Simulation summary

Au3 Ga4 La2 Sc1 (No. 115); DFT (r2SCAN); electrons per atom (filled shells, La 5d): 2.1; band centre from the Fermi level (filled shells, La 5d): -2.22 eV; electrons per atom (filled shells, La 4f): 0.2; band centre from the Fermi level (filled shells, La 4f): -1.53 eV; electrons per atom (filled shells, Sc 3d): 1.7; band centre from the Fermi level (filled shells, Sc 3d): -1.52 eV
Cd1 Cu2 Ge1 Se1 Te3 (No. 8); r²SCAN+rVV10; calculated band gap: 0.11 eV
Ca(AsF6)(BF4) (Pnma); DFT (r2SCAN); electron density of states mass: 1.3 m_e; effective density of conduction states at 300 K: 3.5e+19 per cm³; distance to the next conduction band: 0.23 eV; hole mass: 20 m_e; hole density of states mass: 11 m_e; effective density of valence states at 300 K: 9.4e+20 per cm³
C$_{8}$H$_{12}$N$_{6}$O$_{6}$ (No. 14); r²SCAN+rVV10; electrons per atom (filled shells, C 2p): 2.0; band centre from the valence band top (filled shells, C 2p): -6.59 eV; electrons per atom (filled shells, H 1s): 0.5; band centre from the valence band top (filled shells, H 1s): -8.36 eV; electrons per atom (filled shells, O 2p): 4.6; band centre from the valence band top (filled shells, O 2p): -4.10 eV
Ag1 S6 Ti3 (No. 148); DFT (r2SCAN); wavelength (dip in reflectance): 410 nm; reflectance (dip in reflectance): 24 %
EuSbO4 (P21/c); r²SCAN shifted to the HSE06 gap; onset of direct absorption at 1 per μm: 3.59 eV; calculated onset above band gap: 0.05 eV; onset of direct absorption at 10 per μm: 3.72 eV; direct absorption at 589 nm: 0.00 per μm; efficiency of an ideal solar cell 0.5 μm thick by direct absorption: 0.9 %
B2 Ir3 Np1 (No. 191); DFT (r2SCAN); volume: 13.5 Å³/atom
O12 P3 V2 (No. 2); r²SCAN+U; Curie temperature: 8.6 K; mean field temperature: 16 K; Curie Weiss temperature: 16 K; magnon bandwidth: 15 meV; spin wave stiffness: 26 meV Å²; exchange stiffness: 0.05 pJ/m
C1 Te2 V2 (No. 164); r²SCAN+rVV10; mean Bader charge (V): 1.32 e; mean Bader charge (C): -1.79 e; mean Bader charge (Te): -0.43 e
protoamphibole Mg$_{7}$Si$_{8}$O$_{22}$F$_{2}$; DFT (r2SCAN); distance to the next valence band: 0.00 eV
Ca2RhAl3 (P63/mmc); DFT (r2SCAN); reflectance (450 nm): 58 %; reflectance (550 nm): 53 %; reflectance (633 nm): 55 %; reflectance (650 nm): 55 %
Pd6CuIn5 (Immm); DFT (r2SCAN); mean Bader basin volume (Pd): 18.1 Å³; mean Bader basin volume (Cu): 12.8 Å³; mean Bader basin volume (In): 15.9 Å³
rock-salt TaN, dilute point defect F$_\text{N}$; DFT (r2SCAN) (remark: with a chemical potential of -1.9 eV for the replaced atom); heat of solution from its element: -2.17 eV
Mg3In2Se6 (R-3m), temperature: 600, bands: hse06, carriers: electrons, doping: 19; AMSET without the carriers' screening of phonons (r²SCAN's bands fitted to HSE06's, with spin-orbit coupling); Seebeck coefficient with 10¹⁹ electrons per cm³ at 600 K by AMSET: -170 μV/K; peak power factor with electrons at 600 K by AMSET: 2.2 μW/(cm K²); peak power factor with electrons at 600 K by AMSET along the best axis: 3.0 μW/(cm K²); ratio of the best axis's peak power factor with electrons at 600 K by AMSET to the worst axis's at that doping: 6.5; peak figure of merit with electrons at 600 K for an assumed lattice: 0.12
pyrochlore Bi$_{2}$Ru$_{2}$O$_{7}$; DFT (r2SCAN); highest mode slope: 6.0 cm-1/GPa; highest mode Gruneisen parameter: 1.72; least Gruneisen parameter of modes from 50 cm-1: -0.12; bulk modulus: 189 GPa
Mn1 S4 Ta1 (No. 12); r²SCAN+rVV10; volume: 19.6 Å³/atom